According to r²SCAN, the Ba-Ag-In compound Ba4AgIn (C2/c) has a total spin moment per formula unit of 0.07 μB.

At the r2SCAN+rVV10 level, Hg3SbAsS3 (P3) shows a net magnetic moment of 0.00 μB per formula unit.